Computed values

Within HSE06+D3, InGa5Te3Se3 [Cm] is found to have a mean spacing of the layers of 7.451 Å.